Simulation summary

| compound | symmetry | system | experimental value | method | remark | result |
|---|---|---|---|---|---|---|
| Ga3Ge | Fm-3m, cubic | - | - | PET-OMat-S (machine-learned potential) | - | cell volume per atom 19.3 Å^3/atom |
| Nb2NiSe2S4 | C2/m | at 300 K | - | r2SCAN+rVV10 | - | lattice heat conductivity 17 W/(m K); isotopically pure lattice thermal conductivity 17 W/(m K); lattice thermal conductivity at a grain size of 100 nm 8.7 W/(m K); phononic thermal diffusivity 8.9 mm²/s; volumetric specific heat at constant volume 1.87 MJ/(m³ K); heat-capacity-weighted anharmonic linewidth (% of frequency) 0.71 |
| double perovskite NaLa2TaO6 | - | (010) biaxial strain, ε = -1.6% | - | HSE | - | cell volume per atom 13.7 Å^3/atom |
| ScPSe3S | P-1 | Se vacancy, site 2i at 0.12 0.54 0.79 | - | r2SCAN+rVV10 with HSE06 band edges | further charges may be stable | FWHM at room temperature of the luminescence from electron capture by a centre of charge +1 0.43 eV |
| Ba(BF4)3 (10-10) | P6_3/m, hexagonal | terminated by a half-occupied layer of F over a half-occupied layer of F and B | - | r²SCAN | The work function lies outside the usual range, so it may be wrong | half the trace of the surface stress tensor (tensile positive) 0.1 N/m |
| Cu2ZnSiTe2S2 | C2, monoclinic | v_Te | - | r2SCAN with HSE06 band edges | - | FWHM at room temperature of the luminescence from electron capture by a centre of charge +2 0.28 eV |
| TaSe2 | P-6m2 | - | TaSe2 (phase not stated): bulk modulus = 44 GPa | r2SCAN+rVV10 | - | bulk modulus B 47 GPa |
| BaCl2·H2O | Pnma, orthorhombic | holes | - | r2SCAN + spin-orbit coupling | - | (S²σ/τ)_max at room temperature 5.7 ×10¹⁰ W/(m K² s); (S²σ/τ)_max at T = 600 K 11 ×10¹⁰ W/(m K² s); (S²σ/τ)_max at T = 900 K 13 ×10¹⁰ W/(m K² s) |
| pyrite-type SiAs2 | Pa-3 | - | - | r²SCAN | - | bulk modulus B 90 GPa |
| trigonal SrMg2Sb2(10-11)/cubic Si(110) | - | - | - | r2SCAN+rVV10 | - | work per unit area to separate the interface into two free surfaces 0.984 J m⁻²; closest atomic contact across the interface 2.55 Å; dipole-induced potential shift at the interface -1.60 eV |
| CaTi2O4 | Cmcm, orthorhombic | Lu_Ca, 1-in-6 replacement | - | GGA-PBEsol | - | substitutional energy 0.20 eV |
| rhombohedral barium bismuthate (11-20) | - | film 12.4 angstroms in thickness | - | HSE | - | surface ionisation energy 5.43 eV |
| Ta2Nb4Mo | P-1 | - | - | r²SCAN | - | ΔH_f -0.03 eV/atom |
| Zr3Co2 | Immm | - | - | r²SCAN | - | distance between nearest cobalt atoms 2.43 Å; minimum Zr–Co interatomic distance 2.47 Å |
| NpPd2Si2 | I4/mmm, tetragonal | Zn_Si, 1-in-10 replacement | - | PET-OMat-S (machine-learned potential) | not the ground state | substitutional energy 1.04 eV |
| MgNiSiO4 | Pnma | - | - | r2SCAN+U shifted to the HSE06 gap | - | long-wavelength index of refraction 1.73; electronic contribution to the dielectric constant 2.99; refractive index at 589 nm 1.75; optical birefringence (λ → ∞) 0.007; optical birefringence at 589 nm 0.006; reciprocal dispersive power 56 |
| LaYBi | P4/nmm, tetragonal | - | - | r2SCAN+rVV10 | - | μ_La 0.16 μ_B; μ_Y -0.19 μ_B |
| ZrCuSn | P63/mmc | - | - | r²SCAN | - | electric field gradient (EFG) V_zz at zirconium nuclei -10.4 ×10²¹ V/m²; η_Q(Zr) 0.00; absolute value of eQV_zz/h at the zirconium nucleus 44.1 MHz; highest nuclear quadrupole resonance frequency of zirconium 13.2 MHz; electric field gradient (EFG) V_zz at copper nuclei -0.56 ×10²¹ V/m²; η_Q(Cu) 0.00 |
| YbMgH4 | Cmc2_1, orthorhombic | - | - | r²SCAN | - | E above hull 38 meV per atom; cohesive energy per atom 2.64 eV/atom; crystallographic density D_x 5.25 g/cm3; energy of formation including the spin-orbit interaction -0.452 eV/atom |
| rutile-type cobalt(II) fluoride | - | - | formation enthalpy = -671.5 kJ/mol (tetragonal, 298 K) | HSE | - | ΔH_f -2.52 eV/atom |
| Co2Mn3Fe(PO4)6 | P1, triclinic | - | - | r2SCAN+U | - | 3p-projected electron count per P site in the occupied bands 1.0; band center ε_3p − E_VBM of occupied P states -6.07 eV; 2p-projected electron count per O site in the occupied bands 5.1; band center ε_2p − E_VBM of occupied O states -3.90 eV |
| BiMgTaO5 | Pbca, orthorhombic | - | - | r²SCAN | - | calculated band gap E_g 3.58 eV |
| MnRh6Zn5 | Cmmm, orthorhombic | - | - | r²SCAN | - | magnetic moment per atom 0.00 μ_B/atom |
| C2H7N3S | P2_1/c, monoclinic | - | - | r2SCAN+rVV10 | - | electric field gradient (EFG) V_zz at sulfur nuclei 22.6 ×10²¹ V/m²; η_Q(S) 0.41; absolute value of eQV_zz/h at the sulfur nucleus 37.9 MHz; highest nuclear quadrupole resonance frequency of sulfur 19.4 MHz |